| formula | space group | theory | remark | result |
|---|---|---|---|---|
| CsBiS2 | R3m | r²SCAN | - | unit-cell volume (hexagonal axes) 369.1 Å³; number of formula units Z 3 |
| Cr3Tl2Se6O18 | P1, no. 1 | PBE+U | - | cell volume 481.7 Å³; number of atoms in the cell 29 |
| CaAl2Se4 | I422, no. 97 | r2SCAN+rVV10 | - | unit cell volume 348.2 Å³; number of formula units Z 2 |
| Ta2WCo | Fm-3m, no. 225 | MACE-MPA-0 (machine-learned potential) | - | volume of the unit cell (16 atoms) 251.0 Å³ |
| FeGa4Al | I4/mcm | r²SCAN | - | unit cell volume (Z = 4) 379.2 Å³ |
| NiH3AsO6 | P6_3, no. 173 | r2SCAN+rVV10 | - | cell volume V 184.4 Å³; number of formula units Z 2 |
| UPuO4 | R-3m, no. 166 | r2SCAN+U | - | volume of the conventional unit cell (hexagonal axes, Z = 3) 242.5 Å³ |
| PtNiCu2 | I-4m2 | GGA-PBEsol | - | unit cell volume (Z = 2) 96.75 Å³ |
| Mg5VO6 | C2/m, no. 12 | r²SCAN | - | unit-cell volume (24 atoms) 226.6 Å³; volume per atom 9.440 Å³ |
| Mn2GeSe4 | I-42m, no. 121 | LDA | - | cell volume V 311.2 Å³; number of formula units Z 2; volume per atom 22.23 Å³ |
| NaYBi6 | P4/mmm | GGA-PBEsol | - | volume of the conventional unit cell 232.4 Å³; number of formula units Z 1 |
| Ge2STe | R3m, no. 160 | GGA-PBEsol | - | volume of the unit cell (hexagonal axes, 12 atoms) 269.3 Å³ |
| HfSTe | P-1, no. 2 | PBE+D3(BJ) | doubtful: it relaxed to a cell whose proportions differ from the given one's by over 8% | unit-cell volume 153.1 Å³; number of atoms in the cell 6 |
| KTi3S6 | R-3 | r²SCAN | - | unit cell volume (hexagonal axes) 729.6 Å³; number of formula units Z 3 |
| Zn5Te4Se | I-4, no. 82 | HSEsol | - | cell volume V 534.6 Å³; number of formula units Z 2 |
| Sc3ZrPt4 | I4/mmm | r²SCAN | - | conventional cell volume 288.3 Å³; number of atoms in the cell 16 |
| Fe2SBr2 | P2_1/m, no. 11 | r2SCAN+rVV10 | - | unit cell volume (Z = 12) 1366 Å³; volume per atom 22.77 Å³ |
| Mn3Si | Fm-3m | SCAN | - | volume of the unit cell (Z = 4) 177.8 Å³; volume per atom 11.11 Å³ |
| TaNbNi8Al2 | P-4m2 | HSE | - | unit cell volume 145.4 Å³; number of formula units Z 1 |
| SrAuBi | P6_3/mmc, no. 194 | r2SCAN+rVV10 | - | volume of the conventional unit cell (Z = 2) 175.7 Å³; volume per atom 29.29 Å³ |
| Zn2PBr | P3m1, no. 156 | PET-MAD-S 1.6+D3(BJ) (machine-learned potential) | - | cell volume V 92.44 Å³; number of formula units Z 1 |
| Mg12In5Ga2 | C2/m | r²SCAN | - | volume of the conventional unit cell 851.6 Å³; number of atoms in the cell 38 |
| Ga4AsSb3 | Amm2, no. 38 | optB86b-vdW | - | unit cell volume 444.3 Å³; number of formula units Z 2; volume per atom 27.77 Å³ |
| YNiAl2 | Cmcm, no. 63 | vdW-DF3-opt2 | - | cell volume V 281.6 Å³; number of formula units Z 4; volume per atom 17.60 Å³ |